Computed values

B₂AsP (space group Pmn2₁) | full matrix elements in PBEsol, on HSE06's bands | full-matrix-element electron mobility 1700 cm²/(V s)